DFT results

| formula | symmetry | case | method | remark | surface energy γ [J m-2] |
|---|---|---|---|---|---|
| B12 Mg1 (311) surface | Fm$\bar{3}$m, No. 225 | - | DFT-r2SCAN | perhaps lowered by a distortion | 2.56 |
| Co1 Cu2 O2 S2 Sr2 (112) surface | I4/mmm, No. 139 | - | DFT-r2SCAN | - | 0.87 |
| O2 Te1 U2 (101) surface | I4/mmm, No. 139 | outermost layer a half layer of Te, subsurface O | DFT-r2SCAN | - | 0.81 |
| Zr$_2$AlN MAX phase (20$\bar{2}$1) surface | - | - | DFT-r2SCAN | - | 1.73 |
| Cu1 Ge1 O3 (101) surface | Pmmn, No. 59 | - | r2SCAN+U+rVV10 | - | 0.29 |
| Ga1 Sn7 (311) surface | P$\bar{4}$3m, No. 215 | - | DFT-r2SCAN | - | 0.66 |
| (HI)(I2) | P21/c | (101) surface | r2SCAN+rVV10 | - | 0.10 |
| As2 Mg4 Te3 Zn2 (118) surface | I$\bar{4}$m2, No. 119 | - | r2SCAN+rVV10 | - | 0.56 |
| Al2 Ga3 Y1 (10$\bar{1}$0) surface | P$\bar{3}$m1, No. 164 | 15.7 Å film | r2SCAN+SOC | doubtful: it includes the strain energy of another functional's geometry | 0.99 |
| Cr2 Li1 O12 P3 (010) surface | Cc, No. 9 | - | DFT-r2SCAN | - | 1.07 |
| Ag4 Al5 (100) surface | P$\bar{1}$, No. 2 | 8.1 Å film | DFT-PBEsol | - | 1.13 |
| Co3 Ni8 (113) surface | C2/m, No. 12 | - | DFT-r2SCAN | - | 2.20 |